r2SCAN run on RhCo6Ni2Al3 [Fmmm], neutral Al on the Co site (AlCo) (next to 4 Al, 4 Co, 2 Ni and 2 Rh), 36-atom supercell, elemental reference states (remark: doubtful: the cells may differ in a second way, such as a distortion that only some of them made, so their differences needn't come from the stated change) finished: defect formation energy = -1.17 eV
r2SCAN run on Cm6WO12 [R-3] finished: sizes of spin moments (with spin-orbit coupling, Cm) = 6.11 μB